DFT results

Compound & Space group & Method & Direct absorption edge (α = 1 μm⁻¹) [eV] & Calculated offset of the absorption onset above the band gap [eV] & Direct absorption edge (α = 10 μm⁻¹) [eV] & Direct-transition absorption coefficient α(589 nm) [per μm] & η_max of an ideal 0.5 μm thick solar cell (direct transitions only) [%] \\
\hline
Pb4SBr6 & Cm & r2SCAN+rVV10 shifted to the HSE06 gap & 3.11 & 0.24 & 3.69 & 0.00 & 3.3 \\
Ca2(Cl2)(SO4)2 & C2/m & r2SCAN shifted to the HSE06 gap & 4.23 & 0.34 & 8.99 & 0.00 & 0.0 \\
MgCd2(PO4)2 & P-1 & r2SCAN shifted to the HSE06 gap & 5.59 & 0.74 & 6.58 & 0.00 & 0.0 \\
FrRa2Zn2F9 & R3m & r2SCAN shifted to the HSE06 gap + SOC & 7.36 & 0.55 & 8.51 & 0.00 & 0.0 \\
RbKTl2I4 & P2/m & r2SCAN+rVV10 shifted to the HSE06 gap & 4.03 & 0.27 & 4.51 & 0.00 & 0.1 \\
Li2Ba2TeO6 & R-3m & r2SCAN shifted to the HSE06 gap & 5.39 & 0.73 & 6.23 & 0.00 & 0.0 \\
C11H8Br2 & P-1 & r2SCAN+rVV10 shifted to the HSE06 gap & 3.28 & 0.11 & 3.61 & 0.00 & 2.2 \\
Li2Ag2MgF6 & C2/m & r2SCAN shifted to the HSE06 gap & 4.86 & 0.72 & 6.55 & 0.00 & 0.0 \\
BiI2F & Immm & r2SCAN+rVV10 shifted to the HSE06 gap & 3.15 & 0.13 & 3.35 & 0.00 & 2.9 \\
BaCaPa2O7 & I-4m2 & r2SCAN shifted to the HSE06 gap + SOC & 5.03 & 0.46 & 5.78 & 0.00 & 0.0 \\
K3RhCl6 & P2_1/c & r2SCAN+rVV10 shifted to the HSE06 gap & 3.56 & 0.13 & 3.90 & 0.00 & 1.0 \\
PbZnBr4 & I4_1/amd & r2SCAN shifted to the HSE06 gap + SOC & 3.47 & 0.01 & 3.58 & 0.00 & 1.4 \\
RbGaCr2O8 & C2/m & r2SCAN shifted to the HSE06 gap & 3.92 & 0.16 & 4.03 & 0.00 & 0.1 \\
Rb3K3CdBr8 & R-3m & r2SCAN+rVV10 shifted to the HSE06 gap & 4.78 & 0.15 & 5.36 & 0.00 & 0.0 \\
MgIn2TiO6 & R3 & r2SCAN shifted to the HSE06 gap & 4.40 & 0.06 & 4.77 & 0.00 & 0.0 \\
LiY5S8 & I-4 & r2SCAN shifted to the HSE06 gap & 3.19 & 0.27 & 3.68 & 0.00 & 3.4 \\
FeOF & Pmmn & r2SCAN+U+rVV10 shifted to the HSE06 gap & 3.69 & 0.24 & 3.89 & 0.00 & 0.7 \\
BaH2At & Fmmm & r2SCAN+rVV10 shifted to the HSE06 gap & 4.25 & 0.57 & 4.42 & 0.00 & 0.0 \\
C9H12N2O2S & P2_1 & r2SCAN+rVV10 shifted to the HSE06 gap & 5.36 & 0.16 & 5.44 & 0.00 & 0.0 \\
K2HfBr4Cl2 & C2/m & r2SCAN+rVV10 shifted to the HSE06 gap & 4.58 & 0.20 & 4.72 & 0.00 & 0.0 \\
NaTlCaCl4 & Imma & r2SCAN shifted to the HSE06 gap + SOC & 4.99 & 0.16 & 5.00 & 0.00 & 0.0 \\
K2CaMgF6 & P4/mmm & r2SCAN shifted to the HSE06 gap & 8.99 & 0.28 & 9.87 & 0.00 & 0.0 \\
monoclinic InPO4·2H2O & - & r2SCAN shifted to the HSE06 gap & 6.85 & 0.81 & 7.57 & 0.00 & 0.0 \\
C9H11ClCuN6 & Pmn21 & r2SCAN+rVV10 shifted to the HSE06 gap & 3.86 & 0.00 & 3.86 & 0.00 & 0.1 \\